crystal & space group & functional & powder-averaged static SHG coefficient [pm/V] & largest zero-frequency second-harmonic coefficient d for co-polarized fields [pm/V] \\
\hline
Li2ZnGeTe4 & I-4 & r2SCAN, static, by perturbation theory & 74.86 & 102.28 \\